Computed values

Q: What does PET-MAD, harmonic (on a structure that the potential relaxed and DFT didn't) give for the lutetium actinium chloride LuAcCl<sub>6</sub> (P312, trigonal)?
A: The lowest Γ-point optical phonon frequency from a machine-learned potential (negative if imaginary) is -23 cm⁻¹, the ML-potential frequency of the top Gamma-point phonon excluding the LO shift is 257 cm⁻¹, the minimum phonon frequency over cell-doubling q-points with a machine-learned interatomic potential (negative values denote imaginary frequencies) is -19 cm⁻¹, the most negative phonon frequency (MLIP, 0 if no imaginary modes) is -23 cm⁻¹ and the maximum phonon frequency (machine-learning potential) is 257 cm⁻¹.